Simulation summary

Within r2SCAN+rVV10, K2TeI2Cl4 (I4/m) is found to have a total spin moment per formula unit of 0.00 μB.

Within r2SCAN, tantalum oxide (Ta2O5) (I-4m2) is found to have a net magnetic moment of 0.00 μB per formula unit.